{"compound": "monoclinic SrAlTcO5", "space_group": "C2/c", "method": "r²SCAN", "atomic volume [A^3/atom]": 12.8}
{"compound": "HfZr2Rh3", "space_group": "Immm", "method": "PET-OMAD-S (machine-learned potential)", "atomic volume [A^3/atom]": 17.5}
{"compound": "rhombohedral Cu2Cr3SbSe8", "space_group": "R-3m", "system": "parallel magnetic moments", "method": "r²SCAN", "atomic volume [A^3/atom]": 21.1}
{"compound": "orthorhombic Nb6GaC4", "space_group": "Cmcm", "method": "r²SCAN", "atomic volume [A^3/atom]": 13.0}